ScFe4Ga4Al4 (I4/mmm) by DFT-PBEsol -> a-axis resistivity at 300 K 19 μΩ·cm, c-axis resistivity at 300 K 39 μΩ·cm
Rh5Ga6 (Immm) by DFT-r2SCAN -> a-axis resistivity at 300 K 12 μΩ·cm, ρ (I ∥ b) at 300 K 30 μΩ·cm, c-axis resistivity at 300 K 23 μΩ·cm
CaAuSn (Imm2) by PBEsol + SOC -> a-axis resistivity at 300 K 29 μΩ·cm, ρ (I ∥ b) at 300 K 24 μΩ·cm, c-axis resistivity at 300 K 32 μΩ·cm
ScZr3Sn2C2 (P3m1) by PBEsol + SOC -> a-axis resistivity at 300 K 16 μΩ·cm, c-axis resistivity at 300 K 49 μΩ·cm